Simulation summary

TaNiAl [Cmcm]
functional: r2SCAN
magnetic moment per formula unit: 0.59 μB

F$_{6}$MnTl [R-3]
functional: PBEsol+U
remark: another spin order may be lower
magnetic moment per formula unit: 3.73 μB

Sr$_{2}$Zn(OH)$_{6}$ (strontium hexahydroxozincate) [P2$_{1}$/c]
functional: r2SCAN+rVV10
magnetic moment per formula unit: 0.00 μB

BCl$_{6}$NS$_{2}$ [Cm]
functional: r2SCAN+D4
magnetic moment per formula unit: 0.00 μB

InAlSn [Imm2]
functional: r2SCAN
magnetic moment per formula unit: 0.00 μB

β′-Cu$_{4}$Ti
functional: r2SCAN
magnetic moment per formula unit: 0.00 μB

FeMn$_{2}$O$_{6}$Ta [R3]
functional: r2SCAN+U
magnetic moment per formula unit: 0.00 μB

F$_{6}$K$_{2}$NaU [Fm-3m]
functional: PBEsol+SOC
remark: another spin order may be lower
magnetic moment per formula unit: 2.43 μB